Calculated properties

crystal, space group, system, theory, surface ionisation energy [eV]
rhombohedral Ru₃Zr₂Sb₂, "R3m, No. 160", "(011̄5) face, Sb-terminated, with Ru beneath, from the bulk band edges", DFT-r2SCAN, 4.08